Compound & Space group & Case & Method & Result \\
\hline
hexagonal SrCuAs & P6$_{3}$/mmc & at 600 K & DFT-r2SCAN & κ$_{lat}$ (a axis) 2.9 W/m·K; κ$_{lat}$ (b axis) 2.9 W/m·K; lattice thermal conductivity κ$_{l}$ in the c direction 2.0 W/m·K \\
monoclinic BaCaSiS$_{4}$ & P2$_{1}$/m & - & r2SCAN+rVV10 & E_above_hull 0.0 meV atom⁻¹; crystal binding energy relative to isolated atoms 4.93 eV atom⁻¹; crystallographic density D$_{x}$ 3.24 g cm⁻³ \\
PrRh6Ge4 & P-6m2 & - & r2SCAN, from the optical spectrum & plasma frequency of the conduction electrons 3.15 eV \\
rhombohedral Mg$_{2}$Zn$_{3}$STe$_{4}$ & R3m & +1.5% biaxial strain in the (11-20) plane, other dimensions held & DFT-PBEsol & lowest optical phonon frequency at Γ (imaginary shown as negative) 29.23 1/cm \\
CuC2NH2Br & P-1 & (1-10) surface, ending in H over H, from the bulk band edges & DFT-HSE06 & surface electron affinity χ 3.38 eV \\
trigonal Mo$_{3}$O$_{5}$ & P-3c1 & - & r2SCAN+U & formation energy from the elements -1.93 eV atom⁻¹ \\
monoclinic K$_{3}$Cr$_{2}$P$_{3}$S$_{12}$ & P2$_{1}$/c & - & r2SCAN+rVV10 & n(K 3p) per atom summed over filled states 6.0; potassium 3p band centre (filled states only, valence band top at zero) -12.97 eV; n(Cr 3d) per atom summed over filled states 4.7; chromium 3d band centre (filled states only, valence band top at zero) -1.86 eV; n(P 3p) per atom summed over filled states 2.8; n(S 3p) per atom summed over filled states 4.6 \\
monoclinic Li$_{2}$PbGeS$_{3}$Se & Cm & - & optPBE-vdW & formation energy from the elements -0.92 eV atom⁻¹ \\